crystal & symmetry & system & theory & remark & static dielectric constant κ & measured \\
\hline
α-CdSO4 & Pmn21 & - & r2SCAN & - & 8.4 & - \\
CaSn₂O₅ & Cmcm & - & r2SCAN & - & 9.4 & - \\
CoSnO₃ & R3c & - & r²SCAN+U and PBEsol+U & - & 12.9 & - \\
KN₃ & P4/mmm & - & PBEsol & - & 6.4 & KN3 (I4/mcm): static permittivity = 6.9 \\
CH₃Cl₃Te & P2₁/c & - & r²SCAN and r²SCAN+rVV10 & - & 7.4 & - \\
Ba₂Zr₇O₁₆ & R3̄ & - & r2SCAN & - & 22.2 & - \\
Ag₂Cu₂O₃ & I4₁/amd & - & r²SCAN and PBEsol+U & - & 10.6 & - \\
K₃RbMgAs₂ & R3m & - & r2SCAN & doubtful & 8.7 & - \\
CuInSnSe₄ & I4̄ & - & r²SCAN and r²SCAN+rVV10 & - & 11.9 & - \\
BaAgInTe3 & P21/m & - & r²SCAN and r²SCAN+rVV10 & - & 13.2 & - \\
SrZrO₃ & Imma & - & r2SCAN & - & 40.1 & SrZrO3 (Pnma): static permittivity = 30 (ceramic, at 7 GHz) \\
SnSi₃O₈ & Immm & - & PBEsol & doubtful: two programs disagree under PBEsol & 38.1 & - \\
Fr₂CsK₃Br₆ & C2/m & - & PBEsol & - & 5.8 & - \\
wurtzite GaAs & P6₃mc & - & r2SCAN & - & 12.9 & GaAs (zincblende, F-43m): static permittivity = 13 \\
Mg6CoO8 & Fm-3m & - & r²SCAN+U and HSE06 & - & 8.5 & - \\
AgCoF₆ & P1̄ & - & r²SCAN+U+rVV10 and HSE06 & - & 7.0 & - \\
wittichenite-type Cu₃SbS₃ & - & - & r2SCAN & - & 11.8 & - \\
Mg₂Cd₃S₄Se & Imm2 & +1.5% biaxial strain in the (001) plane & PBEsol & - & 8.6 & - \\
Al₂PBi & I4̄2d & - & PBEsol & doubtful & 15.0 & - \\
Ni₃Mo₂O₈(TeO₃) & C2/m & - & r²SCAN+U, with HSE06's ε∞ & - & 9.1 & - \\
orthorhombic Zr₂WO₄(PO₄)₂ & - & - & r2SCAN & - & 8.8 & - \\
In2O3 & Pbcn & +0.75% uniaxial strain along [010] & r²SCAN+D4 & - & 13.4 & - \\
RbMgTlF₄ & I4mm & - & PBEsol & - & 15.6 & - \\
LiIrF₆ & R3̄ & - & r²SCAN and HSE06 & - & 5.4 & - \\